Within r2SCAN+U, FeZrO4 (P-1) is found to have a theoretical bandgap energy of 0.15 eV.
LiTl2SnI5 (Cmc2_1) was studied in r2SCAN+rVV10, where its theoretical bandgap energy equals 2.00 eV.
Within r2SCAN meta-GGA, BaVNiAs2 (I-4m2) (spins up-up-down) is found to have a theoretical bandgap energy of 0.00 eV.
Within r2SCAN+rVV10, AgSn2Se3 (C2/m) is found to have a theoretical bandgap energy of 0.00 eV.